First-principles data

When Sr2CaBiO6 in R-3 is calculated with r²SCAN, the cell volume V (hexagonal axes) is 455.7 Å³ and the number of atoms in the cell is 30.

We ran r2SCAN+rVV10 on KAgPdF6 in P312 and found that its unit cell volume (Z = 1) is 149.6 Å³.

We ran HSE06 on MnNb2O6 in P42/mnm and found that its unit cell volume (Z = 2) is 210.8 Å³.

When Bi2VTe5 in P-3m1 is calculated with r2SCAN+rVV10, the conventional cell volume (Z = 3) is 764.2 Å³ and the volume per atom is 31.84 Å³.